Computed values

We ran r2SCAN on Mn2FeCoC4 [C2] and found that its density of states within about 0.4 eV of the Fermi level is 0.513 states/eV per atom, its spin polarisation near the Fermi level is -7.67 % and its largest spin moment on one atom is 2.143 μB.
When TiNb11 [Immm] (under 8 GPa pressure) is calculated with vdW-DF3-opt2, the density of states within about 0.4 eV of the Fermi level is 1.406 states/eV per atom.
We ran LAK on TaTiAl10 [R-3] and found that its density of states within about 0.4 eV of the Fermi level is 0.406 states/eV per atom.
When a Mo_Fe center in NbFe2 [Fd-3m] (1 out of 16) is calculated with TM, the density of states within about 0.4 eV of the Fermi level is 1.165 states/eV per atom, the spin polarisation near the Fermi level is -3.72 %, the net spin moment of the cell is 17.84 μB and the largest spin moment on one atom is 1.493 μB.
We ran HSE06 on a v_Sn^0 center in PdCuSn4 [Fmmm] (simulation box of 24 atoms) and found that its density of states within about 0.4 eV of the Fermi level is 0.357 states/eV per atom.
When TiRhCoTl [I-4m2] is calculated with OFR2, the density of states within about 0.4 eV of the Fermi level is 0.445 states/eV per atom and the largest spin moment on one atom is 1.307 μB.
When Ta3W6NbNi2 [Immm] is calculated with HSE06, the density of states within about 0.4 eV of the Fermi level is 0.617 states/eV per atom.
We ran PBEsol on ScFeAl2 [Cmcm] (spins ferromagnetic) and found that its density of states within about 0.4 eV of the Fermi level is 0.917 states/eV per atom and its largest spin moment on one atom is 0.001 μB.
We ran HSE06 on Ba5SrLa2Sn8 [I4/mmm] and found that its density of states within about 0.4 eV of the Fermi level is 0.464 states/eV per atom.
When CrZn12 [Im-3] (same cell size and shape as CrAl12) is calculated with HSE12s, the density of states within about 0.4 eV of the Fermi level is 0.305 states/eV per atom, the spin polarisation near the Fermi level is 4.09 % and the largest spin moment on one atom is 4.040 μB.
When a v_C^0 center in Si5C [Cmc21] (simulation box of 60 atoms) is calculated with BEEF-vdW, the density of states within about 0.4 eV of the Fermi level is 0.077 states/eV per atom.
When CoIrAg14 [Cmmm] is calculated with HSE12s, the density of states within about 0.4 eV of the Fermi level is 0.271 states/eV per atom, the spin polarisation near the Fermi level is -0.35 % and the largest spin moment on one atom is 2.049 μB.